Q: What does r2SCAN give for tetragonal ordered Rh2ZnSn0.5Si0.5 (P4/mmm)?
A: The bulk modulus is 207 GPa.